Computed values

C8H16Br2CuN8O2 (P21/c, no. 14) by r²SCAN+rVV10 => enthalpy of formation -0.1 eV/atom
MnMoSc (Imma, no. 74) by r²SCAN => enthalpy of formation 0.0 eV/atom
ZnSrGe2O6 (C2/c, no. 15) by r²SCAN => enthalpy of formation -2.1 eV/atom
BiInRb2Br6 (Fm-3m, no. 225) by PET-OMat-S (machine-learned potential) => enthalpy of formation -1.3 eV/atom
CaC2-type gadolinium dicarbide by r²SCAN+D4 => enthalpy of formation -0.3 eV/atom; vs experiment: formation enthalpy = -25 kcal/mol (298 K)
Ru2VIn (Fm-3m) by r²SCAN+rVV10 => enthalpy of formation -0.2 eV/atom
AuCs2As (Cmcm, no. 63) by r²SCAN => enthalpy of formation -0.6 eV/atom
PtSn2S6 (P-3m1, no. 164) by PET-OMat-S+D3(BJ) (machine-learned potential) => enthalpy of formation -0.5 eV/atom
PuYNa2O6 (R3, no. 146) by r²SCAN+U => enthalpy of formation -2.7 eV/atom
Pu2AsCl2 (P-3m1, no. 164) by r²SCAN+rVV10 => enthalpy of formation -1.9 eV/atom
CoFeBa4O6 (C2/m, no. 12) by GGA-PBEsol => enthalpy of formation -2.1 eV/atom
V14Cr (P42/mnm) by r²SCAN => enthalpy of formation 0.0 eV/atom
Pb7S6Se (R-3, no. 148) by mBEEF (remark: doubtful: it includes the strain energy of another functional's geometry) => enthalpy of formation -0.5 eV/atom
2H-molybdenum(IV) selenide by GGA-PBEsol => enthalpy of formation -0.7 eV/atom; vs experiment: formation enthalpy = -234.4 kJ/mol (298 K, fluorine combustion calorimetry)
ZrTe3O8 (Ia-3) by r²SCANh => enthalpy of formation -1.7 eV/atom
Hf2S5 (P21/m) by r²SCAN+rVV10 => enthalpy of formation -1.6 eV/atom